Calculations on Ru₂Si on CdZnTe₂(110) with r2SCAN with HSE06 band edges (remark: this method failed a lab check: a barrier's change between two contacts on one III–V crystal; this method failed a lab check: a barrier's change between two nitrides or other such compounds on Si or Ge) yield a Schottky barrier Φn of 0.59 eV and a Schottky barrier Φp of 0.89 eV.
Calculations on V(110)/InTaO₄(010) with r2SCAN+rVV10 with HSE06 band edges yield a Schottky barrier Φn of 1.29 eV.
With r2SCAN+rVV10 with HSE06 band edges, we obtain for ML arsenene on a Ni(100) electrode (remark: this method failed a lab check: a barrier's change between two contacts, against spectra) a Schottky barrier Φn of 0.924 eV and a Schottky barrier Φp of 1.181 eV.
Calculations on NiSi2 on AlGaN2(0001) with r2SCAN with HSE06 band edges (remark: this method failed its lab check) yield a Schottky barrier Φn of 2.10 eV and a Schottky barrier Φp of 2.08 eV.